CoFe₂Ni₃ (P2/m) | HSE06 hybrid DFT (remark: doubtful: the cell isn't fully relaxed) | unit-cell volume (Z = 1): 69.33 Å³ | volume per atom: 11.56 Å³